Q: What does DFT-r2SCAN give for hexagonal LaZn2 (P-62m)?
A: The E_above_hull is 64 meV atom⁻¹, the E_coh is 2.63 eV per atom, the DOS(EF) is 0.58 per eV per atom, the Sommerfeld constant without mass enhancement is 4.11 mJ/(mol K²) and the mass density is 6.79 g/cm³.

Task: estimate the DFT-r2SCAN result for tetragonal Hf5TaRu4 (P4/mmm).
Answer: E_above_hull 29 meV atom⁻¹, E_coh 7.16 eV per atom, DOS(EF) 0.39 per eV per atom, Sommerfeld constant without mass enhancement 9.3 mJ/(mol K²), mass density 14.05 g/cm³ and SOC-corrected formation energy -0.672 eV per atom

Q: What does DFT-r2SCAN give for Sr2Pt7ZnP3 (I-4m2)?
A: The E_above_hull is 8 meV atom⁻¹, the E_coh is 5.12 eV per atom, the DOS(EF) is 0.41 per eV per atom, the Sommerfeld constant without mass enhancement is 12.7 mJ/(mol K²), the mass density is 12.51 g/cm³ and the SOC-corrected formation energy is -0.857 eV per atom.

Q: What does DFT-r2SCAN give for orthorhombic Mg2Pd3Au3 (Pmmm)?
A: The E_above_hull is 0.0 meV atom⁻¹, the E_coh is 3.80 eV per atom, the DOS(EF) is 0.21 per eV per atom, the Sommerfeld constant without mass enhancement is 4.00 mJ/(mol K²), the mass density is 12.39 g/cm³ and the SOC-corrected formation energy is -0.562 eV per atom.

Q: What does DFT-r2SCAN give for monoclinic Mg8Rh2Pt (C2/m)?
A: The E_above_hull is 35 meV atom⁻¹, the E_coh is 3.18 eV per atom, the DOS(EF) is 0.32 per eV per atom, the Sommerfeld constant without mass enhancement is 8.4 mJ/(mol K²), the mass density is 5.15 g/cm³ and the SOC-corrected formation energy is -0.424 eV per atom.

Q: What does r2SCAN+rVV10 give for triclinic MnS5F (P1)?
A: The E_above_hull is 227 meV atom⁻¹, the E_coh is 3.39 eV per atom, the DOS(EF) is 0.18 per eV per atom, the Sommerfeld constant without mass enhancement is 3.01 mJ/(mol K²) and the mass density is 2.71 g/cm³.

Task: estimate the DFT-r2SCAN result for Sc4SiSe3 (I4/mmm).
Answer: E_above_hull 3 meV atom⁻¹, E_coh 5.17 eV per atom, DOS(EF) 0.41 per eV per atom, Sommerfeld constant without mass enhancement 7.76 mJ/(mol K²) and mass density 4.52 g/cm³

Q: What does DFT-r2SCAN give for tetragonal Ca4PtAg (P4/mmm)?
A: The E_above_hull is 79 meV atom⁻¹, the E_coh is 3.28 eV per atom, the DOS(EF) is 0.43 per eV per atom, the Sommerfeld constant without mass enhancement is 6.06 mJ/(mol K²), the mass density is 4.24 g/cm³ and the SOC-corrected formation energy is -0.449 eV per atom.

Task: estimate the DFT-r2SCAN result for rhombohedral Cs4Tl2O (R-3m).
Answer: E_above_hull 2 meV atom⁻¹, E_coh 1.99 eV per atom, DOS(EF) 0.36 per eV per atom, Sommerfeld constant without mass enhancement 5.95 mJ/(mol K²), mass density 5.46 g/cm³ and SOC-corrected formation energy -0.639 eV per atom

Q: What does DFT-r2SCAN give for tetragonal Mg4Pt15In (P4/mmm)?
A: The E_above_hull is 1 meV atom⁻¹, the E_coh is 5.31 eV per atom, the DOS(EF) is 0.89 per eV per atom, the Sommerfeld constant without mass enhancement is 42.0 mJ/(mol K²), the mass density is 16.96 g/cm³ and the SOC-corrected formation energy is -0.554 eV per atom.

Q: What does DFT-r2SCAN give for hexagonal ThRhAl (P-62m)?
A: The E_above_hull is 0.0 meV atom⁻¹, the E_coh is 5.94 eV per atom, the DOS(EF) is 0.55 per eV per atom, the Sommerfeld constant without mass enhancement is 3.87 mJ/(mol K²), the mass density is 9.76 g/cm³ and the SOC-corrected formation energy is -0.963 eV per atom.

Task: estimate the DFT-r2SCAN result for tetragonal ScNb2Al (P4/mmm).
Answer: E_above_hull 112 meV atom⁻¹, E_coh 5.28 eV per atom, DOS(EF) 0.60 per eV per atom, Sommerfeld constant without mass enhancement 5.60 mJ/(mol K²) and mass density 5.81 g/cm³

Task: estimate the DFT-r2SCAN result for Ca2ZnAl2 (Immm).
Answer: E_above_hull 60 meV atom⁻¹, E_coh 2.83 eV per atom, DOS(EF) 0.44 per eV per atom, Sommerfeld constant without mass enhancement 5.15 mJ/(mol K²) and mass density 2.78 g/cm³

Task: estimate the DFT-r2SCAN result for tetragonal Sr4ZnGa2 (I4/mmm).
Answer: E_above_hull 86 meV atom⁻¹, E_coh 2.31 eV per atom, DOS(EF) 0.57 per eV per atom, Sommerfeld constant without mass enhancement 9.45 mJ/(mol K²) and mass density 3.94 g/cm³

Q: What does DFT-r2SCAN give for orthorhombic Ca6Ag5Ga (Cmmm)?
A: The E_above_hull is 33 meV atom⁻¹, the E_coh is 2.79 eV per atom, the DOS(EF) is 0.65 per eV per atom, the Sommerfeld constant without mass enhancement is 18.4 mJ/(mol K²) and the mass density is 4.71 g/cm³.

Q: What does r2SCAN+rVV10 give for triclinic Ag2HBr4 (P-1)?
A: The E_above_hull is 33 meV atom⁻¹, the E_coh is 2.39 eV per atom, the DOS(EF) is 0.51 per eV per atom, the Sommerfeld constant without mass enhancement is 8.47 mJ/(mol K²) and the mass density is 5.09 g/cm³.

Q: What does r2SCAN+rVV10 give for tetragonal RbGa2Bi2 (I4/mmm)?
A: The E_above_hull is 14 meV atom⁻¹, the E_coh is 2.62 eV per atom, the DOS(EF) is 0.13 per eV per atom, the Sommerfeld constant without mass enhancement is 1.55 mJ/(mol K²), the mass density is 6.51 g/cm³ and the SOC-corrected formation energy is -0.201 eV per atom.

Q: What does DFT-r2SCAN give for Ba2Pd6CuGe (C2/m)?
A: The E_above_hull is 61 meV atom⁻¹, the E_coh is 4.15 eV per atom, the DOS(EF) is 0.33 per eV per atom, the Sommerfeld constant without mass enhancement is 7.7 mJ/(mol K²) and the mass density is 8.16 g/cm³.

Q: What does DFT-r2SCAN give for cubic Li2PdGa (F-43m)?
A: The E_above_hull is 0.0 meV atom⁻¹, the E_coh is 3.06 eV per atom, the DOS(EF) is 0.34 per eV per atom, the Sommerfeld constant without mass enhancement is 3.24 mJ/(mol K²) and the mass density is 5.71 g/cm³.

Task: estimate the DFT-r2SCAN result for monoclinic Au3SiP7 (P21/m).
Answer: E_above_hull 31 meV atom⁻¹, E_coh 3.64 eV per atom, DOS(EF) 0.02 per eV per atom, Sommerfeld constant without mass enhancement 0.6 mJ/(mol K²), mass density 6.94 g/cm³ and SOC-corrected formation energy -0.138 eV per atom

Q: What does r2SCAN+rVV10 give for orthorhombic La4Bi2AsS (Imma)?
A: The E_above_hull is 48 meV atom⁻¹, the E_coh is 5.21 eV per atom, the DOS(EF) is 0.36 per eV per atom, the Sommerfeld constant without mass enhancement is 6.80 mJ/(mol K²), the mass density is 7.09 g/cm³ and the SOC-corrected formation energy is -1.689 eV per atom.

Q: What does DFT-r2SCAN give for orthorhombic LaY2Pt (Cmcm)?
A: The E_above_hull is 53 meV atom⁻¹, the E_coh is 5.16 eV per atom, the DOS(EF) is 0.89 per eV per atom, the Sommerfeld constant without mass enhancement is 8.44 mJ/(mol K²), the mass density is 7.19 g/cm³ and the SOC-corrected formation energy is -0.689 eV per atom.

Q: What does DFT-r2SCAN give for monoclinic Cu7Al3 (C2/m)?
A: The E_above_hull is 25 meV atom⁻¹, the E_coh is 4.00 eV per atom, the DOS(EF) is 0.25 per eV per atom, the Sommerfeld constant without mass enhancement is 5.9 mJ/(mol K²) and the mass density is 7.13 g/cm³.

Q: What does DFT-r2SCAN give for LaRhIn4 (Cmcm)?
A: The E_above_hull is 0.0 meV atom⁻¹, the E_coh is 3.79 eV per atom, the DOS(EF) is 0.35 per eV per atom, the Sommerfeld constant without mass enhancement is 4.92 mJ/(mol K²) and the mass density is 8.17 g/cm³.